Computed values

Formula, Space group, Functional, Volume [Å³/atom]
AgSnAs, C2, r²SCAN, 25.2
NaC4, Immm, r²SCAN+rVV10, 15.4
CuFePt2, "P4/mmm, No. 123", r²SCAN, 13.7
Al7Pt, "P2/m, No. 10", HSEsol+SOC, 15.4
Cu2Ta2TeSe3, P3m1, r²SCAN, 19.6
BiNbTiZr5, "Amm2, No. 38", r²SCAN, 21.9
MgSb2, "Immm, No. 71", r²SCAN+rVV10, 25.9
Ba3Nb4O12, "Im-3m, No. 229", r²SCAN, 14.0